{"compound": "pyrope garnet Mg3Al2Si3O12", "method": "vdW-DF3-opt2", "unit-cell volume [Å³]": 1520, "number of atoms in the cell": 160}
{"compound": "tetragonal V4Zn5", "space_group": "I4/mmm", "method": "PBEsol", "unit-cell volume [Å³]": 239.5, "number of formula units Z": 2}
{"compound": "Te2O5", "space_group": "P21", "method": "r2SCAN", "volume of the unit cell [Å³]": 199.5, "number of formula units Z": 2, "volume per atom [Å³]": 14.25}
{"compound": "Ti4CoAg", "space_group": "P4/mmm", "method": "EAM (force field)", "cell volume V [Å³]": 99.84, "number of atoms in the cell": 6}
{"compound": "cubic TiRhPdGa", "space_group": "F-43m", "method": "r2SCAN", "cell volume [Å³]": 232.2, "number of formula units Z": 4}
{"compound": "hexagonal AlP2", "space_group": "P6/mmm", "method": "PBEsol", "unit cell volume (3 atoms) [Å³]": 45.80}
{"compound": "orthorhombic UPtGe", "space_group": "Pnma", "method": "PBE", "unit cell volume (Z = 4) [Å³]": 235.3}
{"compound": "tetragonal CuAgZn2", "space_group": "P4/mmm", "method": "r2SCAN", "unit cell volume [Å³]": 56.16, "number of formula units Z": 1, "volume per atom [Å³]": 14.04}
{"compound": "TiMnSe4", "space_group": "C2/m", "method": "rVV10", "conventional cell volume [Å³]": 262.3, "number of atoms in the cell": 12}
{"compound": "orthorhombic Hg3PbS2Se2", "space_group": "Cmm2", "method": "r2SCAN", "volume of the conventional unit cell [Å³]": 460.3, "number of atoms in the cell": 16}
{"compound": "orthorhombic Ta7V", "space_group": "Pmmm", "method": "r2SCAN", "unit cell volume (8 atoms) [Å³]": 140.4}
{"compound": "cubic Rh2As", "space_group": "Fm-3m", "method": "r2SCAN+rVV10", "volume of the conventional unit cell (12 atoms) [Å³]": 182.6}